Calculated properties

crystal	symmetry	functional	r²SCAN orientation-averaged coefficient of linear thermal expansion at 300 K [×10⁻⁶ K⁻¹]	r2SCAN-calculated mean Grüneisen constant at 300 K	constant-volume thermal pressure coefficient at 300 K from the r2SCAN functional [MPa/K]
NaPd$_2$In	#139	r²SCAN, quasi-harmonic to first order	19.4	2.30	5.36